Ta2CoAl3 in R-3m, +1% uniaxial strain along [11-20]
functional: r2SCAN+rVV10
average DOS within approximately ±0.2 eV of the Fermi level: 0.745 states/eV per atom
E_strained − E_unstrained: 1.313 meV/atom
axial stress under uniaxial loading (tensile positive): 2.882 GPa

Ga5P3Se3 in Pmm2, vacancy on the Ga sublattice, 1a site at x = 0, y = 0, z = 0, growth conditions giving the lowest defect formation energy
functional: r2SCAN with HSE06 band edges
remark: further charges may be stable
E_form (E_F at midgap): 1.84 eV

BaSrAs in P21/m
functional: r2SCAN+rVV10
principal component of the electric field gradient at the arsenic site: 3.31 ×10²¹ V/m²
asymmetry parameter of the electric field gradient at As: 0.03
As quadrupolar coupling constant C_Q (absolute value): 24.9 MHz
max. NQR freq. (As): 12.5 MHz

Ti3Fe3N in Fd-3m, (110) slab
functional: DFT (r2SCAN)
γ_surf: 2.60 J/m²

Nb2CrRuN2 in P4mm, (110) surface, 4.3 Å film
functional: PBEsol+DMFT
largest lasting magnetic moment of any d shell in the paramagnetic regime: 0.846 μ_B
instantaneous d-shell moment (maximum over sites): 2.258 μ_B
quasiparticle mass renormalization: 1.424

Zr5Te4 in I4/m
functional: DFT (r2SCAN)
net spin moment: 0.00 μ_B/atom

SrCa2Cu2Ge2 in R-3m
functional: DFT (r2SCAN)
absorption cross section per unit volume of a small sphere in water from 400 to 700 nm: 13 μm²/μm³
absorption cross section per unit volume of a small sphere in water from 700 to 1350 nm: 3.6 μm²/μm³

cubic RbBr(100)/orthorhombic Ba2ZnAs2(010) stack
functional: r2SCAN+rVV10
work of separation: 0.520 J/m²
smallest cross-interface atomic separation: 3.33 Å
potential step due to the interface dipole: -0.503 eV

Ca4Te3S in P2/c
functional: r2SCAN+rVV10
5s orbital population per Te atom (occupied states): 1.8
mean energy of the filled tellurium 5s states measured from the valence band edge: -10.16 eV
5p orbital population per Te atom (occupied states): 5.4
mean energy of the filled tellurium 5p states measured from the valence band edge: -1.70 eV
3p orbital population per S atom (occupied states): 5.4
mean energy of the filled sulfur 3p states measured from the valence band edge: -2.37 eV

Ca2MgMoO6 in C2/m
functional: DFT (r2SCAN)
energy above the convex hull: 20 meV/atom
cohesive energy: 5.73 eV atom⁻¹
D_calc: 4.26 g cm⁻³

Ba2NiPdZn6 in Fm-3m
functional: DFT (r2SCAN)
5p orbital population per Ba atom (occupied states): 6.0
DOS-weighted average of E − E_F over occupied Ba 5p states: -14.17 eV
3d orbital population per Ni atom (occupied states): 9.1
DOS-weighted average of E − E_F over occupied Ni 3d states: -2.16 eV
4d orbital population per Pd atom (occupied states): 9.6
DOS-weighted average of E − E_F over occupied Pd 4d states: -3.50 eV

K3LuTa2O8 in P-3m1, same cell size and shape as K3LuV2O8
functional: r2SCAN+D3(BJ)-ATM
softest optical mode frequency at q = 0 (negative if unstable): -58.58 cm-1
direction-averaged optical dielectric constant: 3.187
n_∞ (orientational average): 1.785
birefringence Δn (n_e − n_o): 0.060

Eu(OH)2Br in P21/m
functional: r2SCAN+rVV10
μ_0M_s: 0.91 T
electron spin polarisation at ε_F: 74 %

RaSrSTe in R3m, same cell size and shape as BaSrSTe
functional: DFT (r2SCAN)
mean nearest-neighbor separation: 3.187 Å
average nearest-neighbor distance at the 6-coordinate Ra site: 3.376 Å

C30H22 in P-1
functional: r2SCAN+rVV10
2p orbital population per C atom (occupied states): 3.1
mean energy of the filled carbon 2p states measured from the valence band edge: -5.03 eV
1s orbital population per H atom (occupied states): 0.7
mean energy of the filled hydrogen 1s states measured from the valence band edge: -5.69 eV

MgCd4S5 in I-4, Mg antisite on the Cd site, in the growth limit that most favours this defect
functional: r2SCAN+rVV10 with HSE06 band edges
formation energy (charge +2, Fermi level at VBM): 0.58 eV
formation energy (charge 0, Fermi level at VBM): 0.08 eV